Computed values

[r2SCAN+rVV10] GaSb3Se6 (space group P21/m, No. 11): mass per unit volume = 5.51 g/cm^3, energy above the convex hull of competing phases = 36 meV per atom, energy of cohesion = 3.12 eV atom⁻¹
[r2SCAN+D3(BJ)] C10H12Cl2AgN4O2 (space group P-1, No. 2): mass per unit volume = 2.068 g/cm^3, ⟨dNN⟩ = 1.271 Å, cell parameter a = 3.781 Å, b = 7.375 Å, unit-cell parameter c = 11.60 Å, average nearest-neighbor distance at the 2-coordinate Ag site = 2.191 Å